Simulation summary

[r²SCAN+rVV10] Pa₃Sb₄ in I-43d: average QTAIM atomic volume of Pa = 23.1 Å3, average QTAIM atomic volume of Sb = 30.7 Å3
[r²SCAN + SOC] CoPt12In3 in P4/mmm: spin part of the magnetisation = 0.15 T
[HSE06] RbNaNpCl6 in P-31c: calculated band gap = 3.72 eV
[HSE06] CdGaON in Pca21, S on N's site: E(+/0) - E_VBM = 1.63 eV, E_CBM - E(+/0) = 0.02 eV
[r²SCAN] HfAuIn in I4/mmm: DOS(EF) = 0.24 per eV per atom
[r²SCAN] Sr₂GeAsN in P2₁/m: mean atoms-in-molecules (AIM) charge on Sr = 1.43 e, mean atoms-in-molecules (AIM) charge on Ge = 0.25 e, mean atoms-in-molecules (AIM) charge on As = -1.31 e, mean atoms-in-molecules (AIM) charge on N = -1.80 e
[r²SCAN] huntite-type PrGa₃(BO₃)₄ (remark: 4f levels left out): E_hull = 7 meV per atom, mass density = 4.93 g cm⁻³
[HSE06] Cs₃RbCd₂F₉ in P-3m1: calculated band gap in one spin channel = 6.69 eV
[PBEsol] Cd₅ZnSSe₅ in P3m1: heat of formation = -0.57 eV/atom
[HSE06] PbSbS₂Cl in P2₁/m: calculated Eg (monolayer) = 1.97 eV
[HSE06 + SOC] diamond cubic Si in Fd-3m: Seebeck coefficient at zero doping and 600 K with 1/τ(E) ∝ DOS(E) = -58 μV K⁻¹, Seebeck coefficient at zero doping and 900 K with 1/τ(E) ∝ DOS(E) = -12 μV K⁻¹
[TASK] RbLi3S2 in C2/m: calculated Eg (direct) = 5.578 eV
[r²SCAN] MoCr₄Pt in F-43m: shortest Cr–Cr bond length = 2.35 angstrom, Mo–Cr nearest-neighbor distance = 2.79 angstrom, Cr–Pt nearest-neighbor distance = 2.80 angstrom
[r²SCAN+rVV10] C30H37NO6 in P1: electric field gradient Vzz at N = -11.2 ×10²¹ V/m², (Vxx − Vyy)/Vzz at the N site = 0.18, N quadrupolar coupling magnitude = 5.55 MHz, highest N NQR frequency = 4.41 MHz
[r²SCAN+rVV10 shifted to the HSE06 gap] NbS2F2 in P-1: refractive index in the long-wavelength limit = 2.34, electronic contribution to the dielectric constant = 5.50, refractive index n (λ = 589 nm) = 2.49, static electronic birefringence = 0.157, optical birefringence at 589 nm = 0.238, direct-transition absorption onset at α = 1 × 10⁴ cm⁻¹ = 2.72 eV
[PBEsol] Ti₆In₂N in Fm-3m: heat of formation = -0.61 eV/atom